Calculated properties

Cs2KLuF6 (space group Fm-3m) by DFT (r2SCAN) => magnetic moment per formula unit 0.00 μB
La4Mg7Ge6 (space group C2/m) by DFT (r2SCAN) => magnetic moment per formula unit 0.99 μB
Fe7Ni (space group I4/mmm) by DFT (LDA) => magnetic moment per formula unit 15.24 μB
Sc3AsTe3 (space group I4_132) by r²SCAN+rVV10 => magnetic moment per formula unit 0.00 μB
rutile titania by hybrid DFT (HSE06) => magnetic moment per formula unit 0.00 μB
VPt12Al3 (space group P4/mmm) by DFT (r2SCAN) => magnetic moment per formula unit 0.00 μB
CoPd2Ag (space group P-6m2) by DFT (r2SCAN) => magnetic moment per formula unit 2.6 μB
LiBeF3 (lithium trifluoroberyllate) (space group C2/c) by r²SCAN+rVV10 => magnetic moment per formula unit 0.00 μB
NaMo2O2(PO4)(P2O7) (space group P21/c) by r²SCAN+U => magnetic moment per formula unit 0.00 μB
SrY2Sc2Si2S (space group P4/mmm) by DFT (r2SCAN) (remark: the magnetic order is undecided) => magnetic moment per formula unit 1.17 μB
Cs2PtHg (space group P-3m1) by DFT-PBE => magnetic moment per formula unit 0.00 μB
Ba2ScSbO6 (space group Fm-3m) by DFT-PBE => magnetic moment per formula unit 0.00 μB
FeCrF6 (space group R-3) by hybrid DFT (HSE06) => magnetic moment per formula unit 2.0 μB
Ti4RuGe (space group P1) by DFT (r2SCAN) => magnetic moment per formula unit 0.00 μB
Bi2RuFeO6 (space group P4/mmm) by mTASK (remark: another spin order may be lower) => magnetic moment per formula unit 6.17 μB
BiRhTe (space group P2_13) by DFT (r2SCAN) => magnetic moment per formula unit 0.00 μB
AlW3N6 (space group C2/m) by DFT (r2SCAN) => magnetic moment per formula unit 0.00 μB
Li4BaCu3F12 (space group Im-3) by r²SCAN+U => magnetic moment per formula unit 3.0 μB
MnPdO4 (space group C2/m) by rev-vdW-DF2 (remark: other calculations of this phase find no net moment) => magnetic moment per formula unit 3.0 μB
PbTi2O5 (space group Pmmn) by r²SCAN+rVV10 => magnetic moment per formula unit 0.00 μB
Ti3O (space group P312) by DFT (r2SCAN) => magnetic moment per formula unit 0.00 μB
BaCaTe2 (space group P6_3/mmc) by r²SCAN+rVV10 => magnetic moment per formula unit 0.00 μB
Mg2Sn(CN2)N2 (space group I-4m2) by hybrid DFT (HSE06) => magnetic moment per formula unit 0.00 μB
YbMnF5 (space group C2/c) by r²SCAN+U => magnetic moment per formula unit 4.00 μB
Sr2BiBr (space group R-3m) by r²SCAN+rVV10 => magnetic moment per formula unit 0.00 μB
Ta2O3(TeO3)2 (space group P2_1/c) by hybrid DFT (HSE06) => magnetic moment per formula unit 0.00 μB
NiSO4 (space group Cmcm) by DFT-PBEsol (remark: other calculations of this phase find no net moment) => magnetic moment per formula unit 2.00 μB
Cu2ZnGeTeS3 (space group Cm) by DFT (r2SCAN) => magnetic moment per formula unit 0.00 μB
MnBi (manganese bismuth) (space group P6_3/mmc) by DFT (r2SCAN) => magnetic moment per formula unit 3.65 μB
Ti2Ge (space group I4/mcm) by DFT (r2SCAN) => magnetic moment per formula unit 0.00 μB
Mn2Ir3Ga (space group P4/mmm) by DFT (r2SCAN) => magnetic moment per formula unit 0.00 μB
V4Mo3Cr2Sn (space group Cm) by DFT-PBE => magnetic moment per formula unit 0.00 μB